r²SCAN+rVV10 gives amorphous Ta57Ga31Hf12 oxide (remark: a learned potential made the glass) a minimum thermal conductivity κ_min at 300 K from the Cahill model of 0.81 W/(m K), a Cahill–Pohl κ_min in the high-temperature limit of 0.88 W/(m K), a vL of 4.18 km/s and a transverse acoustic velocity of 2.33 km/s.